Formula, Symmetry, Theory, Result
Ba3Pd4Al4, Immm, r2SCAN, states at the Fermi level per eV per atom of its element (Ba 5d) 0.28; states at the Fermi level per eV per atom of its element (Pd 4d) 0.11; states at the Fermi level per eV per atom of its element (Al 3p) 0.49
AuPSb2, Cm, r2SCAN, states at the Fermi level per eV per atom of its element (Au 5d) 0.12; states at the Fermi level per eV per atom of its element (Sb 5s) 0.039; states at the Fermi level per eV per atom of its element (Sb 5p) 0.36; states at the Fermi level per eV per atom of its element (P 3p) 0.18
Mg2IrAl3, R-3m, r2SCAN, states at the Fermi level per eV per atom of its element (Ir 5d) 0.47; states at the Fermi level per eV per atom of its element (Al 3p) 0.31
As6Ca3HfZr2, C2/m, r2SCAN, states at the Fermi level per eV per atom of its element (Ca 3d) 0.074; states at the Fermi level per eV per atom of its element (Hf 5d) 0.15; states at the Fermi level per eV per atom of its element (Zr 4d) 0.20; states at the Fermi level per eV per atom of its element (As 4s) 0.001; states at the Fermi level per eV per atom of its element (As 4p) 0.093
ScY2Zr, Amm2, r2SCAN, states at the Fermi level per eV per atom of its element (Y 4d) 0.83; states at the Fermi level per eV per atom of its element (Sc 3d) 0.85; states at the Fermi level per eV per atom of its element (Zr 4d) 1.08
AuScZn3, Imm2, r2SCAN, states at the Fermi level per eV per atom of its element (Sc 3d) 0.91; states at the Fermi level per eV per atom of its element (Au 5d) 0.062; states at the Fermi level per eV per atom of its element (Zn 3d) 0.007
Np3Rb4S10, I4/mmm, r2SCAN+rVV10, states at the Fermi level per eV per atom of its element (Np 6d) 0.036; states at the Fermi level per eV per atom of its element (Np 5f) 1.06; states at the Fermi level per eV per atom of its element (S 3p) 0.31
Mg3Sr, R-3m, r2SCAN, states at the Fermi level per eV per atom of its element (Sr 4d) 1.08
Y2Sc2Ge2O, I4/mmm, r2SCAN, states at the Fermi level per eV per atom of its element (Y 4d) 0.45; states at the Fermi level per eV per atom of its element (Sc 3d) 0.57; states at the Fermi level per eV per atom of its element (Ge 4s) 0.005; states at the Fermi level per eV per atom of its element (Ge 4p) 0.14; states at the Fermi level per eV per atom of its element (O 2p) 0.032
GeY2Zn3, Fmmm, r2SCAN, states at the Fermi level per eV per atom of its element (Y 4d) 1.26; states at the Fermi level per eV per atom of its element (Zn 3d) 0.017; states at the Fermi level per eV per atom of its element (Ge 4s) 0.009; states at the Fermi level per eV per atom of its element (Ge 4p) 0.14
YMnTe3, P21/m, r2SCAN+rVV10, states at the Fermi level per eV per atom of its element (Y 4d) 0.19; states at the Fermi level per eV per atom of its element (Mn 3d) 0.20; states at the Fermi level per eV per atom of its element (Te 5s) 0.015; states at the Fermi level per eV per atom of its element (Te 5p) 0.38
Ca3Sn12Sr, P4/mmm, r2SCAN, states at the Fermi level per eV per atom of its element (Sr 4d) 0.21; states at the Fermi level per eV per atom of its element (Ca 3d) 0.19; states at the Fermi level per eV per atom of its element (Sn 5s) 0.029; states at the Fermi level per eV per atom of its element (Sn 5p) 0.23
LaMg9Sc2, R-3m, r2SCAN, states at the Fermi level per eV per atom of its element (La 5d) 1.37; states at the Fermi level per eV per atom of its element (La 4f) 0.12; states at the Fermi level per eV per atom of its element (Sc 3d) 2.27
ClHgIn, I4/mmm, r2SCAN+rVV10, states at the Fermi level per eV per atom of its element (Hg 5d) 0.002; states at the Fermi level per eV per atom of its element (In 5s) 0.009; states at the Fermi level per eV per atom of its element (In 5p) 0.039; states at the Fermi level per eV per atom of its element (Cl 3p) 0.009
Hf2MgPt3, Imma, r2SCAN, states at the Fermi level per eV per atom of its element (Hf 5d) 0.71; states at the Fermi level per eV per atom of its element (Pt 5d) 0.27
Sc2Pt2Ge3, Cmcm, r2SCAN, states at the Fermi level per eV per atom of its element (Sc 3d) 0.54; states at the Fermi level per eV per atom of its element (Pt 5d) 0.23; states at the Fermi level per eV per atom of its element (Ge 4s) 0.016; states at the Fermi level per eV per atom of its element (Ge 4p) 0.18
Fe3Ni4Pd, Pmma, r2SCAN, states at the Fermi level per eV per atom of its element (Fe 3d) 0.43; states at the Fermi level per eV per atom of its element (Ni 3d) 0.34; states at the Fermi level per eV per atom of its element (Pd 4d) 0.20
AlBLa2Pd6, R-3m, r2SCAN, states at the Fermi level per eV per atom of its element (La 5d) 0.53; states at the Fermi level per eV per atom of its element (La 4f) 0.050; states at the Fermi level per eV per atom of its element (Pd 4d) 0.14; states at the Fermi level per eV per atom of its element (Al 3p) 0.56; states at the Fermi level per eV per atom of its element (B 2p) 0.33
AsSb5Sc6, C2/m, r2SCAN, states at the Fermi level per eV per atom of its element (Sc 3d) 0.19; states at the Fermi level per eV per atom of its element (Sb 5s) 0.001; states at the Fermi level per eV per atom of its element (Sb 5p) 0.088; states at the Fermi level per eV per atom of its element (As 4s) 0.001; states at the Fermi level per eV per atom of its element (As 4p) 0.051
Rh2P, Fm-3m, r2SCAN, states at the Fermi level per eV per atom of its element (Rh 4d) 0.33; states at the Fermi level per eV per atom of its element (P 3p) 0.12
Ba4O12Re2Rh, R3m, r2SCAN, states at the Fermi level per eV per atom of its element (Ba 5d) 0.081; states at the Fermi level per eV per atom of its element (Rh 4d) 0.21; states at the Fermi level per eV per atom of its element (Re 5d) 1.21; states at the Fermi level per eV per atom of its element (O 2p) 0.14
CaGaInPt, Cmc21, r2SCAN, states at the Fermi level per eV per atom of its element (Ca 3d) 0.31; states at the Fermi level per eV per atom of its element (Pt 5d) 0.20; states at the Fermi level per eV per atom of its element (In 5s) 0.052; states at the Fermi level per eV per atom of its element (In 5p) 0.42; states at the Fermi level per eV per atom of its element (Ga 4s) 0.063; states at the Fermi level per eV per atom of its element (Ga 4p) 0.42
Ca2PdRh, P4/mmm, r2SCAN, states at the Fermi level per eV per atom of its element (Ca 3d) 0.19; states at the Fermi level per eV per atom of its element (Rh 4d) 0.34; states at the Fermi level per eV per atom of its element (Pd 4d) 0.091
Fe3Pt, R-3m, r2SCAN, states at the Fermi level per eV per atom of its element (Fe 3d) 0.43; states at the Fermi level per eV per atom of its element (Pt 5d) 0.30